r2SCAN meta-GGA run on Ba2SrSn2O7 (I4/mmm) finished: conduction-band Fröhlich electron–phonon coupling constant = 2.20, electron-polaron binding energy Eb = 113 meV, electron-polaron mass m_pol = 0.57 m0, mean LO phonon frequency ωLO = 50 meV
r2SCAN meta-GGA run on TlLuS2 (R-3m) finished: conduction-band Fröhlich electron–phonon coupling constant = 2.29, electron-polaron binding energy Eb = 64 meV, electron-polaron mass m_pol = 1.3 m0, hole Fröhlich coupling constant = 1.56, stabilisation energy of the hole polaron = 43 meV, m_pol (holes) = 0.49 m0
r2SCAN meta-GGA run on Ba2GeO2S2 (P21/m) finished: conduction-band Fröhlich electron–phonon coupling constant = 2.69, electron-polaron binding energy Eb = 95 meV, electron-polaron mass m_pol = 1.1 m0, hole Fröhlich coupling constant = 4.69, stabilisation energy of the hole polaron = 173 meV, mean LO phonon frequency ωLO = 34 meV
r2SCAN meta-GGA run on La3AsO3 (C2/m) finished: conduction-band Fröhlich electron–phonon coupling constant = 2.15, electron-polaron binding energy Eb = 93 meV, hole Fröhlich coupling constant = 2.04, stabilisation energy of the hole polaron = 90 meV, m_pol (holes) = 1.1 m0, mean LO phonon frequency ωLO = 42 meV
r2SCAN meta-GGA run on SrGaAsO (P63mc) finished: conduction-band Fröhlich electron–phonon coupling constant = 0.534, electron-polaron binding energy Eb = 20 meV, electron-polaron mass m_pol = 0.14 m0, hole Fröhlich coupling constant = 0.938, stabilisation energy of the hole polaron = 36 meV
r2SCAN meta-GGA run on BaNbO2(AsO4) (P21/c) finished: conduction-band Fröhlich electron–phonon coupling constant = 10.5, hole Fröhlich coupling constant = 7.41, mean LO phonon frequency ωLO = 52 meV
r2SCAN meta-GGA run on CuInZrSeS2 (Cmcm) finished: conduction-band Fröhlich electron–phonon coupling constant = 1.82, electron-polaron binding energy Eb = 39 meV, electron-polaron mass m_pol = 1.1 m0, mean LO phonon frequency ωLO = 22 meV
r2SCAN meta-GGA run on RbGeIO6 (P312) finished: conduction-band Fröhlich electron–phonon coupling constant = 2.89, electron-polaron binding energy Eb = 149 meV, electron-polaron mass m_pol = 1.2 m0, mean LO phonon frequency ωLO = 50 meV
r2SCAN meta-GGA run on spinel CdIn2O4 finished: conduction-band Fröhlich electron–phonon coupling constant = 0.889, electron-polaron binding energy Eb = 56 meV, electron-polaron mass m_pol = 0.24 m0, hole Fröhlich coupling constant = 4.68, stabilisation energy of the hole polaron = 312 meV, m_pol (holes) = 33 m0
r2SCAN+rVV10 and r2SCAN run on Cs3Y2Br9 (R-3c) finished: conduction-band Fröhlich electron–phonon coupling constant = 9.96, hole Fröhlich coupling constant = 6.61, mean LO phonon frequency ωLO = 15 meV
r2SCAN+rVV10 and r2SCAN run on Sr4Bi2O (P21/m) finished: conduction-band Fröhlich electron–phonon coupling constant = 0.573, electron-polaron binding energy Eb = 9.3 meV, electron-polaron mass m_pol = 0.12 m0, hole Fröhlich coupling constant = 1.18, stabilisation energy of the hole polaron = 19 meV, mean LO phonon frequency ωLO = 16 meV
r2SCAN meta-GGA run on Ga2TiO5 (P21) finished: conduction-band Fröhlich electron–phonon coupling constant = 3.87, electron-polaron binding energy Eb = 309 meV, electron-polaron mass m_pol = 6.6 m0, hole Fröhlich coupling constant = 3.55, stabilisation energy of the hole polaron = 283 meV, m_pol (holes) = 5.4 m0
r2SCAN+rVV10 and r2SCAN run on Rb2(OH)Br (P21/m) finished: conduction-band Fröhlich electron–phonon coupling constant = 3.41, electron-polaron binding energy Eb = 90 meV, electron-polaron mass m_pol = 0.83 m0, mean LO phonon frequency ωLO = 25 meV
r2SCAN meta-GGA run on cubic spinel Zn2GeO4 finished: conduction-band Fröhlich electron–phonon coupling constant = 1.15, electron-polaron binding energy Eb = 81 meV, electron-polaron mass m_pol = 0.32 m0, hole Fröhlich coupling constant = 2.95, stabilisation energy of the hole polaron = 214 meV, m_pol (holes) = 3.5 m0
r2SCAN meta-GGA run on SrSiO3 (P212121) finished: conduction-band Fröhlich electron–phonon coupling constant = 3.22, electron-polaron binding energy Eb = 157 meV, electron-polaron mass m_pol = 0.89 m0, mean LO phonon frequency ωLO = 47 meV